First-principles data

Mg₇HgTa₄O₁₈ in P3, trigonal
functional: r2SCAN+rVV10
volume of the unit cell: 328.2 Å³
number of formula units Z: 1

NbP in I4₁md, tetragonal
functional: DFT (PBE)
unit cell volume: 127.8 Å³
number of atoms in the cell: 8

Sr₇Pb₂Ta₂N₆ in C2, monoclinic
functional: r2SCANh
unit cell volume (Z = 2): 804.1 Å³

Heusler Co2MnGa in Fm-3m
functional: SevenNet-0 (machine-learned potential)
unit cell volume (Z = 4): 187.5 Å³

TiAuAl in P63/mmc
functional: r2SCAN meta-GGA
conventional cell volume: 98.22 Å³
number of formula units Z: 2

Cu5Ni3 in Cmmm
functional: DFT (PBEsol)
volume of the conventional unit cell (Z = 2): 174.7 Å³

TiTaC2 in R-3m
functional: PET-MAD-S 1.6 (machine-learned potential)
unit cell volume (hexagonal axes): 127.7 Å³
number of atoms in the cell: 12

Ba₅Zr₄O₁₂ in I4/mmm, tetragonal
functional: DFT (PBEsol)
unit cell volume: 665.3 Å³
number of formula units Z: 2

HfWV₂Si₄ in Pmm2, orthorhombic
functional: r2SCAN meta-GGA
unit cell volume (Z = 1): 116.9 Å³
volume per atom: 14.61 Å³

MgHf₂B₆ in P6/mmm, hexagonal
functional: r2SCAN+SOC
unit cell volume: 87.80 Å³
number of formula units Z: 1
volume per atom: 9.755 Å³

In₅GaSb₆ in P3m1, trigonal
functional: DFT (PBEsol)
cell volume V: 403.6 Å³
number of atoms in the cell: 12

Sm₂Cu₃O₆ in C2/m, monoclinic
functional: r2SCAN+U
volume of the unit cell: 532.4 Å³
number of atoms in the cell: 44

InBiO4 in Cmcm
functional: DFT-LDA
unit cell volume (24 atoms): 352.1 Å³

KInAg₂F₄ in Pm, monoclinic
functional: r2SCAN meta-GGA
unit cell volume: 131.3 Å³
number of formula units Z: 1

ordered Ba₀.₅Sr₀.₅PtIn₂ in P1̄, triclinic
functional: DFT (PBEsol)
cell volume V: 396.3 Å³
number of atoms in the cell: 16

AgCa₂AlTe₄ in I4̄2m, tetragonal
functional: DFT (PBEsol)
cell volume V: 575.7 Å³
number of atoms in the cell: 16

WTi in P2₁/m, monoclinic
functional: MACE-MPA-0 (machine-learned potential)
cell volume V: 64.74 Å³
number of formula units Z: 2

Ca₂SrHf₂O₇ in I4/mmm, tetragonal
functional: r2SCAN+D3(BJ)
conventional cell volume (Z = 2): 334.7 Å³

SnCdSeTe in R3m, rhombohedral
functional: r2SCAN+rVV10
conventional cell volume (hexagonal axes): 647.6 Å³
number of formula units Z: 6

In4AlAs3Sb2 in Cm
functional: DFT (PBEsol)
cell volume V (20 atoms): 587.9 Å³

Cd4S3Se in Amm2
functional: Stillinger-Weber (force field)
volume of the conventional unit cell: 408.4 Å³
number of formula units Z: 2
volume per atom: 25.53 Å³

ZnSnF6 in R-3
functional: r2SCAN meta-GGA
unit cell volume (hexagonal axes): 318.7 Å³
number of atoms in the cell: 24
volume per atom: 13.28 Å³

Pu₃HfO₇ in Cmcm, orthorhombic
functional: r2SCAN+U
unit-cell volume: 628.3 Å³
number of atoms in the cell: 44
volume per atom: 14.28 Å³

ordered Ge₀.₂₅Si₀.₇₅ in R3m, rhombohedral
functional: DFT (PBEsol)
unit-cell volume (hexagonal axes, 24 atoms): 495.5 Å³
volume per atom: 20.64 Å³